Y2RuO7 (P4/mbm) was studied in r2SCAN+rVV10, where its formation energy equals -2.1 eV/atom.
Within r2SCAN+rVV10, Eu3InP3 (Pnma) is found to have a formation energy of -1.2 eV/atom.
K<sub>3</sub>Ta<sub>2</sub>AsSe<sub>11</sub> (Cc, #9) was studied in r2SCAN+rVV10, where its formation energy equals -0.8 eV/atom.
Ba<sub>4</sub>Re<sub>6</sub>O<sub>19</sub> (I23, #197) was studied in r²SCAN, where its formation energy equals -2.2 eV/atom.